Simulation summary

| Formula | Symmetry | Theory | Remark | Result | expt. |
|---|---|---|---|---|---|
| amorphous Ta$_{0.69}$Ga$_{0.26}$Bi$_{0.05}$O$_{2.19}$ | - | r2SCAN+rVV10 | a learned potential made the glass | ρ 7.15 g/cm3 | - |
| Al4 Mg1 P6 Si1 | P$\bar{4}$2$_1$m, No. 113 | r2SCAN | - | mass density 2.33 g/cm3; energy above the convex hull of competing phases 13 meV/atom; cohesive energy (E$_{coh}$) 4.09 eV/atom | - |
| Mg2MnRuN4 | I-4m2 | r2SCAN | - | mass density 5.66 g/cm3; cohesive energy (E$_{coh}$) 4.47 eV/atom; N(E$_F$) 0.15 per eV per atom | - |
| amorphous Al$_{0.64}$Sr$_{0.27}$Si$_{0.09}$O$_{1.41}$ | - | r2SCAN+rVV10 | a learned potential made the glass | ρ 3.38 g/cm3 | - |
| Ga1 Mo3 N5 | Pna2$_1$, No. 33 | r2SCAN | - | mass density 7.24 g/cm3; energy above the convex hull of competing phases 72 meV/atom; cohesive energy (E$_{coh}$) 5.36 eV/atom; N(E$_F$) 0.07 per eV per atom | - |
| Au3 La1 Pt2 | Imm2, No. 44 | LDA | - | mass density 16.84 g/cm3; energy above the convex hull of competing phases -27 meV/atom; N(E$_F$) 0.21 per eV per atom | - |
| Al1 Cu2 Fe1 O4 | R$\bar{3}$m, No. 166 | r2SCAN+U | - | mass density 5.33 g/cm3; energy above the convex hull of competing phases 25 meV/atom | - |
| S5 Zr2 | P2$_1$/m, No. 11 | r2SCAN+rVV10 | - | mass density 3.72 g/cm3; energy above the convex hull of competing phases 2 meV/atom; cohesive energy (E$_{coh}$) 5.50 eV/atom | S5 Zr2 (phase not stated): density 4.1 g/cm³ |
| Au1 Cu4 La2 Sn3 | P$\bar{4}$m2, No. 115 | r2SCAN | - | mass density 8.62 g/cm3 | - |
| Ni3 O5 Si1 | R$\bar{3}$m, No. 166 | r2SCAN+U | - | mass density 5.20 g/cm3; energy above the convex hull of competing phases 159 meV/atom | - |
| CsLa8Au2Ge2As5Te2 | R3m | r2SCAN+rVV10 | - | mass density 6.67 g/cm3; energy above the convex hull of competing phases 14 meV/atom; cohesive energy (E$_{coh}$) 5.08 eV/atom; N(E$_F$) 0.12 per eV per atom | - |
| calcium titanium trioxide | R$\bar{3}$, No. 148 | r2SCAN | - | mass density 3.705 g/cm3; mean nearest-neighbour (NN) spacing 1.969 Å; unit cell dimension a 5.296 Å; lattice constant c 15.05 Å; average bond length from Ca to its 6 closest atoms 2.355 Å | CaTiO3 (perovskite, Pnma): density 4 g/cm³ (specific gravity) |
| NiZr19Br19 | R-3 | r2SCAN+rVV10 | - | mass density 5.65 g/cm3; cohesive energy (E$_{coh}$) 4.87 eV/atom; N(E$_F$) 0.155 per eV per atom | - |
| N6 W5 | P6$_3$/mcm, No. 193 | r2SCAN+rVV10 | - | mass density 14.45 g/cm3; cohesive energy (E$_{coh}$) 6.84 eV/atom; N(E$_F$) 0.023 per eV per atom | - |
| Mg2Zn2S3Se | R3m | r2SCAN | - | mass density 3.361 g/cm3; mean nearest-neighbour (NN) spacing 2.398 Å; unit cell dimension a 3.955 Å; lattice constant c 38.79 Å; average of the 4 shortest interatomic distances from the Mg site 2.437 Å | - |
| Au5 Sc4 Zr1 | P4/m, No. 83 | r2SCAN | - | mass density 10.73 g/cm3; cohesive energy (E$_{coh}$) 4.68 eV/atom; N(E$_F$) 0.617 per eV per atom | - |